Formula; Symmetry; Method; Remark; ΔEf [eV per atom]
ScNi2Ag; P4/mmm; r²SCAN; -; -0.23
Zr2BTe; P63/mmc; TM; -; -0.92
Pb5ZnSe3Te3; P3m1; HSE; -; -0.49
Ac2Zr2O7; Fd-3m; r²SCAN; -; -3.77
Sr4Bi2O; I4mm; TM; doubtful: it includes the strain energy of another functional's geometry; -1.54
Mg2CdSc6Ga3; Cmmm; PET-OMat-S (machine-learned potential); -; -0.38
Na2InCrSe4; P2/m; r²SCAN; -; -1.04
LiTlZrF6; P-31c; r²SCAN; -; -3.38